r2SCAN run on sodium bromate (NaBrO3) [P213] (remark: signs depend on the cell's orientation) finished: Pockels coefficient (r41) = -1.17 pm/V
r2SCAN and r2SCAN+rVV10 run on 4H-tin diselenide (remark: signs depend on the cell's orientation) finished: Pockels coefficient (r51) = 2.66 pm/V, Pockels coefficient (r13) = 2.05 pm/V, Pockels coefficient (r33) = 1.26 pm/V
r2SCAN and r2SCAN+rVV10 run on Se2O2F2 [C2] (remark: signs depend on the cell's orientation) finished: Pockels coefficient (r12) = 19.0 pm/V, Pockels coefficient (r22) = 14.5 pm/V, Pockels coefficient (r61) = 10.7 pm/V, Pockels coefficient (r32) = -5.69 pm/V, Pockels coefficient (r52) = -4.75 pm/V, Pockels coefficient (r63) = -3.93 pm/V
r2SCAN run on chalcopyrite-type zinc silicon phosphide (remark: signs depend on the cell's orientation) finished: Pockels coefficient (r41) = -2.22 pm/V, Pockels coefficient (r63) = -2.21 pm/V
r2SCAN run on magnesium orthotitanate (Mg2TiO4) [P4122] (remark: signs depend on the cell's orientation) finished: Pockels coefficient (r41) = -0.34 pm/V
r2SCAN run on alpha-bismuth triborate [C2] (remark: signs depend on the cell's orientation) finished: Pockels coefficient (r61) = -3.49 pm/V, Pockels coefficient (r12) = -2.40 pm/V, Pockels coefficient (r41) = 2.10 pm/V, Pockels coefficient (r22) = -2.10 pm/V, Pockels coefficient (r63) = 1.91 pm/V, Pockels coefficient (r32) = -1.40 pm/V
r2SCAN run on SnBeAg2S4 [I-4] (remark: signs depend on the cell's orientation) finished: Pockels coefficient (r41) = -4.19 pm/V, Pockels coefficient (r63) = -3.75 pm/V, Pockels coefficient (r13) = -3.21 pm/V, Pockels coefficient (r51) = -2.95 pm/V
r2SCAN and r2SCAN+rVV10 run on ZnIn2Te3Se [P1] (remark: signs depend on the cell's orientation) finished: Pockels coefficient (r63) = 5.53 pm/V, Pockels coefficient (r52) = 5.03 pm/V, Pockels coefficient (r41) = 4.89 pm/V, Pockels coefficient (r13) = -1.05 pm/V, Pockels coefficient (r53) = -0.86 pm/V, Pockels coefficient (r51) = -0.67 pm/V
r2SCAN and r2SCAN+rVV10 run on SnAg2BaSeS3 [P1] (remark: signs depend on the cell's orientation) finished: Pockels coefficient (r43) = 4.31 pm/V, Pockels coefficient (r53) = 3.48 pm/V, Pockels coefficient (r22) = -2.49 pm/V, Pockels coefficient (r11) = -2.41 pm/V, Pockels coefficient (r32) = 2.04 pm/V, Pockels coefficient (r21) = 1.86 pm/V
r2SCAN and r2SCAN+rVV10 run on Mg4CdSe5 [P3m1] (remark: signs depend on the cell's orientation) finished: Pockels coefficient (r22) = 0.83 pm/V, Pockels coefficient (r13) = -0.45 pm/V, Pockels coefficient (r51) = -0.39 pm/V, Pockels coefficient (r33) = -0.32 pm/V
r2SCAN run on WScN3 [R3c] (remark: signs depend on the cell's orientation) finished: Pockels coefficient (r33) = 13.7 pm/V, Pockels coefficient (r51) = 9.64 pm/V, Pockels coefficient (r13) = 3.49 pm/V, Pockels coefficient (r22) = 0.39 pm/V
r2SCAN and r2SCAN+rVV10 run on AlInZn3Se6 [R3] (remark: signs depend on the cell's orientation) finished: Pockels coefficient (r33) = -3.03 pm/V, Pockels coefficient (r13) = 1.40 pm/V, Pockels coefficient (r51) = 1.31 pm/V, Pockels coefficient (r22) = 0.34 pm/V, Pockels coefficient (r41) = 0.18 pm/V, Pockels coefficient (r11) = 0.01 pm/V